First-principles data

SnHg<sub>3</sub>Se<sub>4</sub> (Pmn2<sub>1</sub>, #31)
functional: hybrid DFT (HSE06)
unit cell volume: 502.5 Å³
number of formula units Z: 2

RbY(SeO<sub>4</sub>)<sub>2</sub> (I-4, #82)
functional: DFT (r2SCAN)
conventional cell volume: 324.7 Å³
number of atoms in the cell: 24

Pt5Cu2Si (Pbam)
functional: DFT (r2SCAN)
unit cell volume (Z = 2): 223.5 Å³
volume per atom: 13.97 Å³

Sc<sub>4</sub>ZrIn<sub>5</sub> (P4/mmm, #123)
functional: DFT (r2SCAN)
volume of the unit cell (10 atoms): 221.7 Å³
volume per atom: 22.17 Å³